r²SCAN run on Sr3Zr2O7 [#139] finished: shear modulus μ = 80 GPa, Young's modulus = 202 GPa
r2SCAN with spin–orbit coupling run on Ag3SF [#146], p-type transport (remark: The undoped crystal's own electrons and holes change the coefficient by 10 μV/K or more up to 10¹⁸ per cm³ at 600 K and up to 10¹⁹ at 900 K, and the second set's often at heavier doping and lower temperature too. Those values, of which some even have their sign reversed, hang on the gap, and on giving electrons and holes the same relaxation time. r2SCAN usually makes a gap too narrow. HSE06 gives these bands a gap of 1.43 eV) finished: maximum power factor per unit relaxation time (PF/τ) at room temperature = 16 ×10¹⁰ W/(m K² s), maximum power factor per unit relaxation time (PF/τ) at 600 K = 42 ×10¹⁰ W/(m K² s), maximum power factor per unit relaxation time (PF/τ) at 900 K = 58 ×10¹⁰ W/(m K² s)